According to MACE-MPA-0 (machine-learned potential), Cu2CdSnS2Te2 [Fmm2] (at 2 GPa) has a volume per atom of 25.2 Å3/atom.
At the GW (G₀W₀@r2SCAN) level, Ca2SiSe4 [Cmmm] shows a threshold energy for strong absorption (10 per micrometer) of 3.380 eV, a reflectance R at λ = 589 nm of 19.09 %, an optical constant n at 589 nm of 2.546, a k (589 nm) of 0.119, an optical constant n at 193 nm of 3.112 and a k (193 nm) of 1.704.
According to HSE06 hybrid DFT, MgFeAlCr3O8 [P1] has a computed min. direct gap of 3.26 eV.
At the HSE06 hybrid DFT level, the (02-21) surface of Cu3VTe3S [R3m] (ending in V over TeS, from the bulk band edges) shows a surface electron affinity of 3.08 eV.
According to r2SCAN+U, Fe3(HPO4)4·4H2O [P21/c, monoclinic] has a distance to the convex hull of 5 meV/atom and a density of 2.82 g/cc.
At the r2SCAN+U level, the (10-1) surface of CrInBi2O6 [P21/c, monoclinic] (outermost layer O, subsurface O) shows a surface energy σ of 1.06 J/m^2.
At the r2SCAN meta-GGA level, ZnNa2B6O11 [C2/c, monoclinic] shows a single-axis rms displacement u_rms (Na, 0 K) of 0.069 Å, a single-axis rms displacement u_rms (Zn, 0 K) of 0.052 Å, a single-axis rms displacement u_rms (B, 0 K) of 0.054 Å and a single-axis rms displacement u_rms (O, 0 K) of 0.060 Å.
At the the RPA on the volume (on r2SCAN's orbitals) level, TaAl2KO6 [C2/m, monoclinic] shows a RPA atomic volume of 10.91 Å3/atom.